Compound, Symmetry, Theory, Result
CdZn2Te3, "P3m1, trigonal", r²SCAN, conventional cell volume (6 atoms) 184.3 Å³
CaCu4Al2, "I4/mmm, tetragonal", r²SCAN, conventional cell volume (Z = 2) 208.3 Å³
layered LiVO2, R-3m, vdW-DF2, "conventional cell volume (hexagonal axes, 12 atoms) 112.0 Å³"